Computed values

Sb2XeF12 (No. 4)
functional: r2SCAN+rVV10
effective electron mass at 4° to the a* axis: 3.7 m₀
electron m* (∥ b): 7.0 m₀
electron effective mass along a direction 4° from [001]: 9.6 m₀

BiCdO3 (No. 146)
functional: r2SCAN
conduction-band effective mass parallel to the ab plane: 3.0 m₀
electron effective mass along the c axis: 1.3 m₀

NaNdS2 (No. 166)
functional: r2SCAN
conduction-band effective mass parallel to the ab plane: 0.50 m₀
electron effective mass along the c axis: 0.68 m₀

iron carbonate (No. 15)
functional: r2SCAN+U
electron m* (∥ b): 1.8 m₀
electron effective mass along a direction 27° from [001]: 5.4 m₀
effective electron mass at 27° to the a* axis: 9.7 m₀

gold difluoride (No. 71)
functional: r2SCAN+rVV10
electron mass parallel to the a-axis: 0.61 m₀
electron m* (∥ b): 17 m₀
electron effective mass along the c axis: 20 m₀

SrSnSe2 (No. 123)
functional: r2SCAN+rVV10
conduction-band effective mass parallel to the ab plane: 0.076 m₀
electron effective mass along the c axis: 0.76 m₀

Cs2CuH5 (I4mm)
functional: r2SCAN
conduction-band effective mass parallel to the ab plane: 0.93 m₀
electron effective mass along the c axis: 2.9 m₀

TlHg2AlCl4 (No. 1)
functional: r2SCAN+rVV10
electron effective mass m* along a direction tilted 24° from the reciprocal axis b*: 0.38 m₀
effective electron mass at 21° to the a direction: 0.66 m₀
effective electron mass at 22° to the [011] direction: 1.2 m₀